Computed values

We ran HSE06 with spin–orbit coupling on electrons in Ag1 Ga1 S5 Zn3 in P1, no. 1 and found that its maximum power factor divided by relaxation time at 300 K is 1.8 ×10¹⁰ W/(m K² s), its maximum power factor divided by relaxation time at 600 K is 5.0 ×10¹⁰ W/(m K² s) and its maximum power factor divided by relaxation time at 900 K is 8.8 ×10¹⁰ W/(m K² s). When an O monovacancy (V(O)) in La2 O9 Se3 in Pnma, no. 62 (crystallographic site 8d, x/a = 0.07, y/b = 0.04, z/c = 0.85) is calculated with r²SCAN with HSE06 band edges (remark: further charges may be stable), the unpaired-spin count for q = +2 is 0.00, the unpaired-spin count for q = +1 is 1 and the unpaired-spin count for q = 0 is 0.00. We ran r2SCAN meta-GGA on Ru1 Si2 Ti6 in P-62m, no. 189 and found that its total magnetic moment per atom is 0.00 μB/atom. When the palladium silicide (0001) [P-62m]/cesium tellurium bromide (111) [Fm-3m] interface is calculated with r²SCAN+rVV10 (remark: this method failed a lab check: work of separation), the work of separation is 0.58 J m⁻². We ran DFT (PBEsol) on Ir2Ni in C2/m and found that its total magnetic moment per atom is 0.01 μB/atom. When the (110) face of C2 N7 Pt1 Sr6 in P21212, no. 18 (outermost layer 2 Sr, subsurface N, C, Sr, N, 2 N, N, Sr, C, N, 2 Sr, Sr, N, Sr, N and N, from the bulk band edges) is calculated with r2SCAN meta-GGA, the surface EA is 2.34 eV. We ran r²SCAN+rVV10 on Nb1 S4 W1 in Pm, no. 6 and found that its spectral width of the indefinite-permittivity range is 0.27 eV and its avg. Im ε_inter for λ from 800 to 2500 nm is 5.7. We ran r2SCAN meta-GGA on C4H6ClLiN2 in Pca21, no. 29 and found that its refractive index for light polarized along the a axis is 1.502, its nb is 1.586 and its refractive index nc (E ∥ c) is 1.442.